{"compound": "ZnHf2In3", "space_group": "P2/m", "method": "HSE06", "volume of the conventional unit cell [Å³]": 123.5, "number of formula units Z": 1}
{"compound": "cubic SrTiO3", "method": "PBEsol", "unit cell volume [Å³]": 59.00, "number of formula units Z": 1}